Task: estimate the PBEsol+DMFT result for V2Sn3S6Se4 (space group P3m1) (+2% uniaxial strain along [11-20]).
Answer: linear specific heat coefficient γ 84.66 mJ/(mol K²)

Task: estimate the PBEsol+DMFT result for TiIrPtAu (space group Pmmm).
Answer: linear specific heat coefficient γ 2.516 mJ/(mol K²)